Computed values

[r²SCAN+rVV10] Be₅Se₄S in P4̄m2, No. 115: conventional cell volume = 659.6 Å³, number of formula units Z = 4
[r²SCAN+rVV10] CsTlF₃ in Fm3̄m, No. 225: unit cell volume = 855.6 Å³, number of atoms in the cell = 40